Simulation summary

compound & symmetry & system & functional & remark & result \\
\hline
PbHg₄F₁₀ & #87 & - & DFT-r2SCAN & - & mean electron effective mass 1.40 m_e \\
K2UTe3 & C2/m & - & r2SCAN+rVV10 & - & elastic constant (C11) 48.1 GPa; elastic constant (C12) 15.0 GPa; elastic constant (C13) 16.6 GPa; elastic constant (C22) 48.1 GPa; elastic constant (C23) 16.7 GPa; elastic constant (C33) 37.6 GPa \\
CsTlO₂ & #12 & - & DFT-PBEsol & - & shear modulus (Hill average) 25.91 GPa; Young's modulus (Hill average) 70.08 GPa; elastic constant C11 120.9 GPa; elastic constant C12 79.45 GPa; elastic constant C13 44.34 GPa; elastic constant C33 135.5 GPa \\
Cu₆ScO₈Cl & #225 & - & DFT-r2SCAN & - & plasma frequency 1.37 eV; rms Fermi velocity 2.68 ×10⁵ m/s; resistivity times mean free path 73.3 ×10⁻¹⁶ Ω m²; spin polarisation of current 100 % \\
gallium(III) arsenate & #20 & electrons & r2SCAN + SOC & - & Seebeck coefficient at 900 K (doping 1e+18 per cm³) -538 μV/K; Seebeck coefficient at 900 K (doping 1e+19 per cm³) -342 μV/K; Seebeck coefficient at 900 K (doping 1e+20 per cm³) -159 μV/K \\
K₃Ge₂Nb₃O₁₃ & #189 & - & DFT-r2SCAN & - & electron mass (along c) 0.48 m_e \\
In₅Se & #12 & - & DFT-r2SCAN & - & formation energy -0.17 eV/atom \\
scheelite-type LuVO4 & I41/a & - & DFT-r2SCAN & - & percent change of axes for 1 percent of volume (a) 0.28; percent change of axes for 1 percent of volume (c) 0.44 \\
WNiPt & #59 & - & DFT-r2SCAN & - & formation energy -0.17 eV/atom \\
Cu₂ZnSiSe₂S₂ & #31 & random alloy & DFT-r2SCAN & - & mixing energy 8.1 meV/atom; interaction parameter 0.065 eV per shared site; density 4.72 g/cm³; volume above Vegard's law -0.1 % \\
Rb2InScS4 & P2/m & on the lattice of Rb2YScS4 & DFT-r2SCAN & - & static dielectric constant 14.9 \\
amorphous Hf52Al35Ti13 oxide & - & - & r2SCAN with HSE06's shift & a learned potential made the glass & calculated Tauc gap 4.176 eV; refractive index at 633 nm 2.032 \\
rhombohedral barium bismuth oxide & - & C_O center, at the defect's most favorable μ limit & r2SCAN with HSE06 band edges & further charges may be stable & formation energy with Fermi level in mid gap 8.23 eV \\
Mg₂Cd₂ZnS₅ & #1 & P1 site ordering, fraction of unlike pairs = 60% & DFT-HSE06 & - & density 3.582 g/cm³; mean distance to the nearest neighbour 2.426 Å; lattice constant a 6.977 Å; lattice constant b 8.078 Å; lattice constant c 8.997 Å \\
NaY2PaSe6 & R3 & - & r2SCAN+rVV10 & - & energy above hull 56 meV/atom; cohesive energy 5.11 eV/atom; density 5.23 g/cm³; formation energy with spin-orbit coupling -1.824 eV/atom \\
HfCoCuAl & #216 & - & DFT-r2SCAN & - & mean spins with what they induce (Co) 1.25 μB \\
scheelite-type lithium scandium tetrafluoride & - & T = 600 K & DFT-r2SCAN & - & frequency below which heat is carried in 100 nm grains (50%) 93 cm-1; frequency below which heat is carried in 100 nm grains (90%) 373 cm-1 \\
Ca4HgCl8 & C2/m & - & r2SCAN+rVV10 shifted to the HSE06 gap & - & refractive index at long wavelengths 1.73; electronic permittivity 2.98; refractive index at 589 nm 1.76; birefringence at long wavelengths 0.034; birefringence at 589 nm 0.042; Abbe number 30 \\
Ag₂CdSiSSe₃ & #8 & biaxial ε∥ = +1%, (001) plane & SevenNet-0 (machine-learned potential) & - & energy relative to the unstrained cell 0.574 meV/atom; mean in-plane stress, positive in tension 0.355 GPa \\
SrCa₃Al₂Si₆ & #164 & - & DFT-r2SCAN & - & shear modulus 33 GPa; Young's modulus 83 GPa \\
Nb₂VAu₂ & #139 & - & MACE-MPA-0 (machine-learned potential) & - & elastic constant C44 50.93 GPa; Poisson's ratio (Hill average) 0.371; longitudinal speed of sound in a polycrystal 4.303 km/s; transverse speed of sound in a polycrystal 1.948 km/s; elastic Debye temperature 253.6 K \\
C₄H₆Cl₁₀Ge₄ & #2 & lattice parameters set to C₄H₆Cl₁₀Si₄ values & HSE06+D3 & - & mean distance to the nearest neighbour 1.667 Å; mean distance from the Ge site to its 4 nearest neighbours 2.062 Å \\
Ti₅Nb₂C₆N & #1 & neutral V_Ti center (site 5 of 5), 28-atom cell, μi = μi(pure element) & DFT-HSE06 & doubtful: it includes the strain energy of another functional's geometry & formation energy 7.42 eV \\
2H-germanium & - & - & r2SCAN + SOC & The undoped crystal's own electrons and holes change the coefficient by 10 μV/K or more up to 10¹⁹ per cm³ at 300 K, up to 10¹⁹ at 600 K and up to 10²⁰ at 900 K, and the second set's often at heavier doping and lower temperature too. Those values, of which some even have their sign reversed, hang on the gap, and on giving electrons and holes the same relaxation time. r2SCAN can close a real gap. HSE06 gives these bands a gap of 0.29 eV & undoped Seebeck coefficient with scattering by density of states (300 K) -72 μV/K; undoped Seebeck coefficient with scattering by density of states (600 K) -98 μV/K; undoped Seebeck coefficient with scattering by density of states (900 K) -84 μV/K \\